First-principles data

1. SrCaCoF7 [Pnma]: r2SCAN+U (remark: without LO-TO splitting) highest zone-center phonon 573 cm-1